PET-OMat-S (machine-learned potential) run on Ta4Co3Ru5Al4 [P-43m] finished: conventional cell volume (Z = 1) = 228.5 Å³
r2SCAN run on Zn3As2 [Pn-3m, cubic] finished: conventional cell volume = 200.9 Å³, number of formula units Z = 2
rev-vdW-DF2 run on Au3Cu [P4/mmm, tetragonal] finished: conventional cell volume (Z = 1) = 64.34 Å³
r2SCAN run on LaY3N4 [Pmn21] finished: conventional cell volume (Z = 2) = 292.5 Å³, volume per atom = 18.28 Å³
r2SCAN run on Pb3SnO6 [R-3, rhombohedral] finished: conventional cell volume (hexagonal axes, 30 atoms) = 432.2 Å³, volume per atom = 14.41 Å³
BEEF-vdW run on ZrTiV3Ir [R3m] finished: conventional cell volume (hexagonal axes, 18 atoms) = 286.2 Å³
r2SCAN run on AlGa [Pm-3m, cubic] finished: conventional cell volume = 33.83 Å³, number of formula units Z = 1, volume per atom = 16.91 Å³
r2SCAN+rVV10 run on FrGdMnSe3 [Cmcm] finished: conventional cell volume (Z = 4) = 752.9 Å³
optPBE-vdW run on BaNdPt4 [F-43m] finished: conventional cell volume (24 atoms) = 503.8 Å³, volume per atom = 20.99 Å³
r2SCAN run on Ba2Au12Al7 [P-6, hexagonal] finished: conventional cell volume (Z = 1) = 406.6 Å³
PBEsol run on simple cubic Ge finished: conventional cell volume (1 atom) = 18.96 Å³
rSCAN run on Li4RhH4 [I4/m] finished: conventional cell volume = 160.4 Å³, number of formula units Z = 2
PBEsol run on AgCuHgSnTe4 [I-4, tetragonal] finished: conventional cell volume (16 atoms) = 498.1 Å³, volume per atom = 31.13 Å³
PBE run on AlCu [P-1] finished: conventional cell volume = 141.9 Å³, number of atoms in the cell = 10
r2SCAN+rVV10 run on Zr2N2Te [P-3m1, trigonal] finished: conventional cell volume (5 atoms) = 83.20 Å³, volume per atom = 16.64 Å³
r2SCAN run on Ta2VN5 [Cmc21, orthorhombic] finished: conventional cell volume = 389.8 Å³, number of atoms in the cell = 32
optB86b-vdW run on CaNiSi2 [R-3m, rhombohedral] finished: conventional cell volume (hexagonal axes, Z = 3) = 207.5 Å³
r2SCAN run on Ti4VSiB2 [I4/mcm, tetragonal] finished: conventional cell volume (32 atoms) = 416.0 Å³
LDA run on Hf2CN4 [P-3m1, trigonal] finished: conventional cell volume (Z = 1) = 82.76 Å³
MACE-MPA-0 (machine-learned potential) run on VHf2NbC4 [Pmmm] finished: conventional cell volume = 91.65 Å³, number of atoms in the cell = 8
r2SCAN run on NaSbF6 [R-3] finished: conventional cell volume (hexagonal axes, Z = 3) = 364.6 Å³
PBEsol run on Sc6LuGaO [F-43m, cubic] finished: conventional cell volume (36 atoms) = 724.0 Å³
r2SCAN run on Ta5N6 [P63/mcm, hexagonal] finished: conventional cell volume (Z = 2) = 242.7 Å³
MACE-MPA-0+D3(BJ) (machine-learned potential) run on TiSnS2Se2 [P3m1] finished: conventional cell volume = 133.6 Å³, number of atoms in the cell = 6